Simulation summary

Crystal  Space group  Case  Functional  Result
Cu$_2$ZnNiTe$_4$  I$\bar{4}$2m, No. 121  -  r²SCAN+rVV10  absolute local spin moment on Ni including SOC 0.74 μB
ScGaO3  C2/c  at 300 K  r2SCAN  frequency at 50% cumulative lattice thermal conductivity for 100 nm grains 99 cm⁻¹; frequency at 90% cumulative lattice thermal conductivity for 100 nm grains 258 cm⁻¹
TiIr  Cmcm, No. 63  -  r2SCAN  wavelength of the dip in R(λ) 490 nm; reflectance at the local minimum of the reflection spectrum 53 %
Tl$_3$OAt  P6$_3$/mmc, No. 194  -  r²SCAN+rVV10  Tl 6s PDOS per atom integrated over occupied states 1.7; occupied Tl 6s band center relative to the valence band maximum -4.30 eV; Tl 6p PDOS per atom integrated over occupied states 0.9; occupied Tl 6p band center relative to the valence band maximum -3.01 eV; O 2p PDOS per atom integrated over occupied states 4.9; occupied O 2p band center relative to the valence band maximum -2.14 eV